Calculations on RaBaPtTe (F-43m) with r²SCAN yield a conventional cell volume (16 atoms) of 553.6 Å³.
With r2SCANh, we obtain for orthorhombic CuDyS₂ (Pnma, No. 62) a unit cell volume of 330.6 Å³ and a number of atoms in the cell of 16.
With vdW-DF-cx, we obtain for tetragonal Ni₂LaSi₂ (I4/mmm, No. 139) a volume of the unit cell of 160.6 Å³, a number of atoms in the cell of 10 and a volume per atom of 16.06 Å³.
Calculations on triclinic V₂CuTe₂O₁₀ (P-1, No. 2) with r²SCAN yield a conventional cell volume (Z = 1) of 178.7 Å³ and a volume per atom of 11.91 Å³.
With vdW-DF-cx, we obtain for rhombohedral RbTi₂P₃O₁₂ (R-3c, No. 167) a unit cell volume (hexagonal axes) of 1430 Å³, a number of formula units Z of 6 and a volume per atom of 13.24 Å³.
Calculations on tetragonal BiPd₂Ba₅ (I4/mcm, No. 140) with r²SCAN yield a cell volume (32 atoms) of 1223 Å³ and a volume per atom of 38.22 Å³.
Calculations on monoclinic NiBaKF₇ (P2₁/m, No. 11) with r2SCAN+U yield a cell volume V (Z = 2) of 303.2 Å³ and a volume per atom of 15.16 Å³.
With MACE-MPA-0 (machine-learned potential), we obtain for orthorhombic Al₆CuRu₂ (Immm, No. 71) a conventional cell volume of 299.4 Å³ and a number of formula units Z of 2.
Calculations on cubic Ga₃U (Pm-3m, No. 221) with r²SCAN yield a cell volume V (Z = 1) of 77.08 Å³ and a volume per atom of 19.27 Å³.
With r²SCAN, we obtain for orthorhombic RuGd₃O₇ (Cmc2₁, No. 36) a volume of the conventional unit cell of 579.9 Å³ and a number of atoms in the cell of 44.
Calculations on Mg2La3Ga (Cmmm) with optB88-vdW yield a unit-cell volume (Z = 2) of 351.0 Å³.
Calculations on rhombohedral InGaO₃ (R3c, No. 161) with MACE-MPA-0+D3(BJ) (machine-learned potential) yield a volume of the unit cell (hexagonal axes, 30 atoms) of 336.4 Å³.
Calculations on orthorhombic MoBr₃ (Pmmn, No. 59) with PBEsol yield a cell volume V (Z = 4) of 476.8 Å³ and a volume per atom of 29.80 Å³.
With SevenNet-l3i5+D3(BJ) (machine-learned potential), we obtain for monoclinic AlYSc₂Si₄O₁₄ (C2, No. 5) a cell volume of 504.2 Å³ and a number of formula units Z of 2.
With PBE+D3, we obtain for tetragonal SnPbCa₂F₈ (P4mm, No. 99) a unit-cell volume of 194.3 Å³, a number of formula units Z of 1 and a volume per atom of 16.19 Å³.
With r²SCAN, we obtain for orthorhombic NiFe₃Mn₂B₃ (Fmmm, No. 69) a conventional cell volume (Z = 8) of 661.0 Å³.
Calculations on marcasite-type RuP₂ (Pnnm, No. 58) with PBEsol yield a cell volume of 85.69 Å³ and a number of atoms in the cell of 6.
With PBEsol, we obtain for monoclinic ZrNiLi₂S₄ (P2/m, No. 10) a volume of the conventional unit cell of 131.9 Å³ and a number of formula units Z of 1.
Calculations on tetragonal GaRu₂U₂ (P4/mbm, No. 127) with LDA yield a volume of the unit cell (10 atoms) of 178.1 Å³.
Calculations on rhombohedral Mo₆CdS₈ (R-3, No. 148) with r²SCAN yield a unit cell volume (hexagonal axes) of 831.6 Å³, a number of formula units Z of 3 and a volume per atom of 18.48 Å³.
With PET-MAD (a learned potential that was trained on r2SCAN), at its own relaxed structure and not DFT's, we obtain for KOH (P21/c) a conventional cell volume of 163.6 Å³ and a number of formula units Z of 4.
With SevenNet-l3i5 (machine-learned potential), we obtain for orthorhombic NiPdGeSi (Pmn2₁, No. 31) a cell volume V of 115.0 Å³ and a number of atoms in the cell of 8.
Calculations on orthorhombic WNb (Cmmm, No. 65) with PBE yield a unit-cell volume (4 atoms) of 67.78 Å³.
Calculations on cubic In₃₁MoP₃₂ (P-43m, No. 215) with r2SCAN+rVV10 yield a cell volume (64 atoms) of 1622 Å³.
With HSE06, we obtain for triclinic TcAs₄ (P-1, No. 2) a unit-cell volume (10 atoms) of 190.8 Å³ and a volume per atom of 19.08 Å³.
Calculations on hexagonal ReMoS₂Te₂ (P-6m2, No. 187) with rev-vdW-DF2 yield a unit cell volume of 129.6 Å³, a number of atoms in the cell of 6 and a volume per atom of 21.60 Å³.
With PET-OMat-S (machine-learned potential), we obtain for CoAgAs4 (P21/c) a unit cell volume (12 atoms) of 215.9 Å³.
Calculations on monoclinic SbS₂ (C2/m, No. 12) with r2SCAN+D3(BJ) yield a unit cell volume (Z = 8) of 570.4 Å³ and a volume per atom of 23.77 Å³.
With r²SCAN, we obtain for KCd(CO3)F (P-6m2) a unit cell volume (7 atoms) of 97.37 Å³ and a volume per atom of 13.91 Å³.
With r2SCAN+rVV10, we obtain for tetragonal TiNaKF₆ (P4/nmm, No. 129) a unit cell volume of 278.8 Å³ and a number of atoms in the cell of 18.
Calculations on La4Au3Pb (Pmm2) with r2SCAN+SOC yield a volume of the conventional unit cell of 233.5 Å³, a number of atoms in the cell of 8 and a volume per atom of 29.19 Å³.
Calculations on CdZnSe2 (Pmc21) with LDA yield a unit cell volume of 192.7 Å³ and a number of atoms in the cell of 8.